First-principles data

compound, method, remark, "calculated E_g,ins [eV]"
Si0.8P0.2O2.1 on top of gallium nitride, dielectric-dependent PBE0, a learned potential made the glass, 9.227